DFT results

MACE-MPA-0 (machine-learned potential) gives half-Heusler LiZnAs a conventional cell volume (Z = 4) of 214.6 Å³.

SevenNet-l3i5 (machine-learned potential) predicts that K2GeF6 [Fm-3m] has a conventional cell volume (Z = 4) of 587.4 Å³.